Calculated properties

Calculations on monoclinic MnNaBO$_3$ (C2/c, #15) with r²SCAN+U yield an energy relative to competing phases after complete removal of sodium of 95 meV atom⁻¹.